First-principles data

ZrPO4 in Cm was studied in DFT (r2SCAN), where its S_vib(50 K) equals 5.4 J/(mol K), its S_vib(100 K) equals 23.4 J/(mol K), its S_vib(200 K) equals 64.8 J/(mol K), its S_vib(298 K) equals 101.4 J/(mol K), its S_vib(600 K) equals 184.2 J/(mol K) and its S_vib(1000 K) equals 254.4 J/(mol K).
Within DFT (r2SCAN), orthorhombic Lu₂Cu₂O₅ in No. 33 is found to have a S_vib(50 K) of 17.1 J/(mol K), a S_vib(100 K) of 56.7 J/(mol K), a S_vib(200 K) of 135.9 J/(mol K), a S_vib(298 K) of 202.5 J/(mol K), a S_vib(600 K) of 342.0 J/(mol K) and a S_vib(1000 K) of 452.7 J/(mol K).
trigonal CaTaAsO₆ in No. 163 was studied in DFT (r2SCAN), where its S_vib(50 K) equals 12.6 J/(mol K), its S_vib(100 K) equals 40.5 J/(mol K), its S_vib(200 K) equals 103.5 J/(mol K), its S_vib(298 K) equals 161.1 J/(mol K), its S_vib(600 K) equals 292.5 J/(mol K) and its S_vib(1000 K) equals 400.5 J/(mol K).
Within r2SCAN+rVV10, orthorhombic Cs₂HgSe₂ in No. 55 is found to have a S_vib(50 K) of 75.5 J/(mol K), a S_vib(100 K) of 143.5 J/(mol K), a S_vib(200 K) of 223.0 J/(mol K), a S_vib(298 K) of 271.0 J/(mol K), a S_vib(600 K) of 357.5 J/(mol K) and a S_vib(1000 K) of 421.0 J/(mol K).
hexagonal CaMg₂ in No. 194 was studied in DFT (r2SCAN), where its S_vib(50 K) equals 7.5 J/(mol K), its S_vib(100 K) equals 31.5 J/(mol K), its S_vib(200 K) equals 72.6 J/(mol K), its S_vib(298 K) equals 100.2 J/(mol K), its S_vib(600 K) equals 151.2 J/(mol K) and its S_vib(1000 K) equals 189.0 J/(mol K). When it is measured, the standard entropy is 102.6 J/(mol K) (hexagonal, 298 K).
Within r2SCAN+U, orthorhombic Ba₂Mn₂O₅ in No. 74 is found to have a S_vib(50 K) of 20.7 J/(mol K), a S_vib(100 K) of 68.4 J/(mol K), a S_vib(200 K) of 162.9 J/(mol K), a S_vib(298 K) of 235.8 J/(mol K), a S_vib(600 K) of 380.7 J/(mol K) and a S_vib(1000 K) of 492.3 J/(mol K).
Within DFT (r2SCAN), rhombohedral CaHfO₃ (calcium hafnium oxide) in No. 148 is found to have a S_vib(50 K) of 6.0 J/(mol K), a S_vib(100 K) of 23.5 J/(mol K), a S_vib(200 K) of 64.5 J/(mol K), a S_vib(298 K) of 100.0 J/(mol K), a S_vib(600 K) of 176.0 J/(mol K) and a S_vib(1000 K) of 237.0 J/(mol K). Measurements on CaHfO3 (Pnma) find a standard entropy of 100.5 J/(mol K) (298 K).
cubic Gd₃Sb₅O₁₂ in No. 217 was studied in DFT (r2SCAN), where its S_vib(50 K) equals 48 J/(mol K), its S_vib(100 K) equals 148 J/(mol K), its S_vib(200 K) equals 336 J/(mol K), its S_vib(298 K) equals 486 J/(mol K), its S_vib(600 K) equals 796 J/(mol K) and its S_vib(1000 K) equals 1042 J/(mol K).
monoclinic Na₂Zn(OH)₄ (sodium tetrahydroxidozincate) in No. 14 was studied in DFT (r2SCAN), where its S_vib(50 K) equals 14 J/(mol K), its S_vib(100 K) equals 54 J/(mol K), its S_vib(200 K) equals 132 J/(mol K), its S_vib(298 K) equals 197 J/(mol K), its S_vib(600 K) equals 336 J/(mol K) and its S_vib(1000 K) equals 452 J/(mol K).
rhombohedral Sn₂TeAt₂ in No. 166 was studied in r2SCAN+rVV10, where its S_vib(50 K) equals 71.5 J/(mol K), its S_vib(100 K) equals 144.0 J/(mol K), its S_vib(200 K) equals 226.0 J/(mol K), its S_vib(298 K) equals 275.5 J/(mol K), its S_vib(600 K) equals 362.0 J/(mol K) and its S_vib(1000 K) equals 425.5 J/(mol K).
Within DFT (r2SCAN), NiAs-type PtSb in P63/mmc is found to have a S_vib(50 K) of 16.0 J/(mol K), a S_vib(100 K) of 39.4 J/(mol K), a S_vib(200 K) of 70.2 J/(mol K), a S_vib(298 K) of 89.4 J/(mol K), a S_vib(600 K) of 123.8 J/(mol K) and a S_vib(1000 K) of 149.2 J/(mol K).
tetragonal Nb₄N₅ in No. 87 was studied in DFT (r2SCAN), where its S_vib(50 K) equals 8.1 J/(mol K), its S_vib(100 K) equals 37.8 J/(mol K), its S_vib(200 K) equals 103.5 J/(mol K), its S_vib(298 K) equals 163.8 J/(mol K), its S_vib(600 K) equals 297.0 J/(mol K) and its S_vib(1000 K) equals 405.9 J/(mol K).
triclinic Ca₄Ti₄O₁₁ in No. 1 was studied in r2SCAN+U, where its S_vib(50 K) equals 15 J/(mol K), its S_vib(100 K) equals 76 J/(mol K), its S_vib(200 K) equals 232 J/(mol K), its S_vib(298 K) equals 369 J/(mol K), its S_vib(600 K) equals 659 J/(mol K) and its S_vib(1000 K) equals 891 J/(mol K).
Within r2SCAN+rVV10, monoclinic MoTe₂ (molybdenum(IV) telluride) in No. 11 is found to have a S_vib(50 K) of 13.8 J/(mol K), a S_vib(100 K) of 40.5 J/(mol K), a S_vib(200 K) of 82.5 J/(mol K), a S_vib(298 K) of 110.1 J/(mol K), a S_vib(600 K) of 161.1 J/(mol K) and a S_vib(1000 K) of 198.9 J/(mol K). Experimentally, MoTe2 (P63/mmc) has a standard entropy of 115.27 J/(mol K).
Within r2SCAN+U, rhombohedral NiSnO₃ (nickel(II) stannate) in No. 161 is found to have a S_vib(50 K) of 3.5 J/(mol K), a S_vib(100 K) of 17.5 J/(mol K), a S_vib(200 K) of 54.0 J/(mol K), a S_vib(298 K) of 88.0 J/(mol K), a S_vib(600 K) of 163.0 J/(mol K) and a S_vib(1000 K) of 223.5 J/(mol K).
Bi3TeS2 in P-3m1 was studied in r2SCAN+rVV10, where its S_vib(50 K) equals 59.4 J/(mol K), its S_vib(100 K) equals 127.8 J/(mol K), its S_vib(200 K) equals 218.4 J/(mol K), its S_vib(298 K) equals 275.4 J/(mol K), its S_vib(600 K) equals 378.0 J/(mol K) and its S_vib(1000 K) equals 454.2 J/(mol K).